{"formula": "LaCuTe2", "sg": "P2_1/c", "case": "elements: metals", "xc": "r²SCAN+rVV10", "minimum swap energy ΔE_swap over pairs of unlike atoms [eV]": 3.46}